Simulation summary

hexagonal FeIr3 [#194] / AM05 (remark: not the ground state) / total spin moment per formula unit: 2.82 μB
rhombohedral LaY3 [#166] / DFT (r2SCAN) / total spin moment per formula unit: 0.00 μB
orthorhombic VSnO4 [#65] / PBE+U / total spin moment per formula unit: 1.00 μB
In2NpO6 [P42/mnm] / r²SCAN+U / total spin moment per formula unit: 0.00 μB
orthorhombic Mo7TcS16 [#38] / r²SCAN+rVV10 / total spin moment per formula unit: 0.00 μB
tetragonal SrCaRu2O6 [#123] / DFT-PBEsol / total spin moment per formula unit: 0.00 μB
trigonal Mg2CdF6 [#162] / DFT (r2SCAN) / total spin moment per formula unit: 0.00 μB
rhombohedral MnIr2Al4 [#166] / DFT (LDA) / total spin moment per formula unit: 3.02 μB